r²SCAN run on ZnAuZr₂ in #69 finished: unit-cell volume (16 atoms) = 302.0 Å³
GFN1-xTB (tight binding) run on cubic GaAs finished: volume of the conventional unit cell = 192.7 Å³, number of atoms in the cell = 8